Computed values

- Pt3TaS6Se2 in P2/m: PBE+D3(BJ) unit-cell volume 227.0 Å³, number of formula units Z 1
- Cd4S3Se in I4/mmm: PBEsol unit-cell volume 325.1 Å³, number of formula units Z 2, volume per atom 20.32 Å³
- Al3Co in P4/mmm: CHGNet 0.3.0 (machine-learned potential) (remark: doubtful: it relaxed to a cell whose proportions differ from the given one's by over 8%) unit-cell volume 56.22 Å³, number of atoms in the cell 4
- lithium metathioborate in I-42d: RPBE unit-cell volume (Z = 4) 247.2 Å³
- Ga3ZnCu6 in P2_1/m: r²SCAN unit-cell volume 252.6 Å³, number of formula units Z 2
- Ni21Er2B6 in Fm-3m: r²SCAN unit-cell volume (116 atoms) 1175 Å³
- BiLaTe in Pnma: r²SCAN unit-cell volume (Z = 4) 400.0 Å³
- VLi3Te4 in P-43m: r²SCAN unit-cell volume 285.1 Å³, number of formula units Z 1
- hexagonal zinc monosulfide: LDA unit-cell volume (Z = 2) 74.85 Å³
- In2AuNiPd in P3m1: PBEsol unit-cell volume (Z = 1) 88.29 Å³
- HfMo2 in Fd-3m: r²SCAN unit-cell volume 429.1 Å³, number of formula units Z 8
- Sn4CuAuPd in P2/m: HSE06 unit-cell volume (Z = 2) 305.6 Å³
- Al5In2P3As4 in R3m: SevenNet-0 (machine-learned potential) unit-cell volume (hexagonal axes, Z = 3) 1003 Å³
- WZr3Ge3Si5 in P2: PBE unit-cell volume (12 atoms) 196.7 Å³
- AgMo4 in Fmmm: PBE unit-cell volume (Z = 4) 323.2 Å³
- FeCaSb2O6 in R3: LDA unit-cell volume (hexagonal axes, Z = 3) 383.8 Å³
- manganese(III) oxide hydroxide in Cc: r2SCAN+U unit-cell volume 148.8 Å³, number of formula units Z 4, volume per atom 9.300 Å³
- Al9NiTi2Pt3 in R3: LDA unit-cell volume (hexagonal axes, 45 atoms) 723.5 Å³
- Ni2ZnGe in Fm-3m: PBEsol unit-cell volume (16 atoms) 188.0 Å³, volume per atom 11.75 Å³
- SnIn3Au2Co2 in Pmm2: PBEsol unit-cell volume 145.8 Å³, number of atoms in the cell 8, volume per atom 18.22 Å³
- InHg2AgSeS3 in Cm: r²SCAN unit-cell volume (Z = 2) 418.8 Å³
- LuYCl6 in Fm-3m: r²SCAN unit-cell volume 1131 Å³, number of atoms in the cell 32
- HgSrK2F6 in P2_1/c: r²SCAN unit-cell volume 360.6 Å³, number of formula units Z 2
- BaSrInSbO6 in F-43m: PBEsol unit-cell volume 553.8 Å³, number of atoms in the cell 40
- K2NiF4-type SRO214: PBEsol unit-cell volume (14 atoms) 186.9 Å³, volume per atom 13.35 Å³
- AgPdLaGe2 in I-4m2: r²SCAN unit-cell volume 201.2 Å³, number of atoms in the cell 10
- chromium dinitride in P-6m2: MS2 unit-cell volume (Z = 1) 23.46 Å³
- zinc germanium diarsenide in Pna2_1: r2SCAN+rVV10 unit-cell volume (Z = 4) 356.3 Å³
- SnSb4As3 in R3m: r²SCAN unit-cell volume (hexagonal axes, Z = 3) 666.2 Å³
- AlGe8 in R-3m: r²SCAN unit-cell volume (hexagonal axes, 54 atoms) 1231 Å³
- chiolite (Al3Na5F14): r2SCANh unit-cell volume (Z = 2) 498.1 Å³
- AlInSe3 in P6_3/mmc: SevenNet-0 (machine-learned potential) unit-cell volume 250.0 Å³, number of atoms in the cell 10